Computed values

| Formula | Symmetry | Functional | Conventional cell volume (20 atoms) [Å³] |
|---|---|---|---|
| Cr₂B₃ | Cmcm | SevenNet-l3i5 (machine-learned potential) | 157.3 |